Computed values

| Crystal | Space group | Case | Theory | Remark | Result | expt. |
|---|---|---|---|---|---|---|
| Sr2CoScAsO3 | P4/nmm | (001) slab, top layer O, then Sr | r2SCAN | - | work function 2.3 eV | - |
| thallium manganese tantalum sulfide Tl6MnTaS8 | P-43m | - | r2SCAN+rVV10 | - | effective density of valence states at 300 K 9.1e+18 per cm³; distance to the next valence band of its spin 0.00 eV; distance to the valence top of the other spin 1.54 eV | - |
| Cu2Se | Pca21 | - | r2SCAN+rVV10 | - | calculated band gap 0.3 eV | Cu2Se (phase not stated): band gap = 1.4 eV |
| intermetallic ZrTaGa | Imma | - | PBEsol | - | longitudinal speed of sound in a polycrystal 4.938 km/s; transverse speed of sound in a polycrystal 2.761 km/s; elastic Debye temperature 347.1 K | - |
| VNi3(001)/PbClF(001) stack | - | - | r2SCAN+rVV10 with HSE06 band edges | this method failed a lab check: a barrier's change between two metals on one substrate | hole barrier 3.45 eV | - |
| magnesium indium chloride MgInCl3 | P63/mmc | - | r2SCAN+rVV10 | - | density 3.28 g/cm³; energy above competing phases 36 meV/atom; cohesive energy 3.39 eV/atom | - |
| amorphous B57Si43 oxide | - | - | r2SCAN+rVV10 | a learned potential made the glass | density 2.021 g/cm³; Young's modulus 37.503 GPa; mean coordination of the cations 3.420; mean bond length 1.493 Å; formation energy -2.720 eV/atom | - |
| SrAu8Al4 | I4/mmm | - | r2SCAN | - | interband ε2 (0.5 eV) 128; interband ε2 (0.75 eV) 57; interband ε2 (1 eV) 46; interband ε2 (1.25 eV) 36; interband ε2 (1.5 eV) 22; interband ε2 (2 eV) 14 | - |
| intermetallic Zr2CuAl | Amm2 | - | r2SCAN | - | energy of formation -0.3 eV per atom | - |
| ordered AlP0.2Sb0.8 | I-4 | - | r2SCAN | doubtful: it includes the strain energy of another functional's geometry | energy of formation -0.3 eV per atom | - |
| Pt3Cd2Ga | R-3m | - | r2SCAN | - | electrons per atom (filled shells, Pt 5d) 9.2; band centre from the Fermi level (filled shells, Pt 5d) -3.19 eV; electrons per atom (filled shells, Cd 4d) 10; band centre from the Fermi level (filled shells, Cd 4d) -8.96 eV; electrons per atom (filled shells, Ga 4s) 1.3; band centre from the Fermi level (filled shells, Ga 4s) -7.21 eV | - |
| lanthanum nickel silicide LaNiSi3 | I4mm | - | r2SCAN | - | quadrupole coupling size (Ni) 2.62 MHz; highest NQR line (Ni) 1.31 MHz | - |
| tantalum boride TaB4 | P63/mmc | - | PET-OMAD-S (machine-learned potential) | without LO-TO splitting | top optical phonon 926 cm⁻¹ | - |
| XeF4 | P21/c | - | r2SCAN+rVV10 | - | gap slope with pressure -107 meV/GPa; calculated gap slope with log volume 1.96 eV; calculated least direct gap slope with log volume 1.12 eV; hydrostatic bulk modulus 18.4 GPa | - |
| MgSr on an Al2O3 substrate | - | - | r2SCAN with HSE06 band edges | a learned potential made the glass; doubtful | hole barrier 5.10 eV | - |
| barium magnesium bismuth antimonide Ba3Mg2Bi2Sb2 | C2/m | - | r2SCAN+rVV10 | - | field gradient Vzz (Mg) 0.44 ×10²¹ V/m²; field gradient's asymmetry (Mg) 0.95; quadrupole coupling size (Mg) 2.13 MHz; highest NQR line (Mg) 0.567 MHz; field gradient Vzz (Bi) -13.7 ×10²¹ V/m²; field gradient's asymmetry (Bi) 0.03 | - |
| Ac2Te2S | Cmc21 | - | r2SCAN+rVV10 | - | energy of formation -2.1 eV per atom | - |
| alpha-HgS | - | - | PBE0@PBE | - | calculated band gap 2.8 eV | band gap = 2.1 eV (red HgS) |
| C20H32Ag2N6O6P2 | P-1 | - | r2SCAN+rVV10 | - | elastic constant (C24) 5.0 GPa; elastic constant (C25) -1.9 GPa; elastic constant (C26) -3.8 GPa; elastic constant (C34) -1.2 GPa; elastic constant (C35) -1.3 GPa; elastic constant (C36) 0.1 GPa | - |
| Cs3Gd2Cl9 | P-3m1 | - | r2SCAN+rVV10 | - | hole mass (in the ab plane) 2.2 m_e; hole mass (along c) 5.3 m_e | - |
| TiN(001) on top of FeB-type ZrSi(210) | - | - | r2SCAN+rVV10 | - | work of separation 1.76 J/m²; work of adhesion (at most twice the metal's surface energy) 1.76 J/m²; contact angle 91 degrees; spacing 2.26 Å | - |
| Zr6TiN6H2 | R-3m | - | r2SCAN | - | net moment 0.0 μB per atom | - |
| ZnBeSe2 | Pmn21 | - | r2SCAN + SOC | - | valence spin splitting 0.00 meV; valence spin splitting coefficient α 0.11 eV Å; conduction spin splitting 0.00 meV | - |
| Cu3PSe4 | I-42m | - | r2SCAN | - | bulk modulus 72 GPa | - |